We ran HSEsol on Nd₃Ni₁₃B₂ (neodymium nickel boride) in #191 and found that its formation energy is -0.4 eV per atom. We ran r2SCAN on dichromium carbide in #58 and found that its spectral position of the reflectivity minimum is 440 nm and its dip reflectance is 47 %.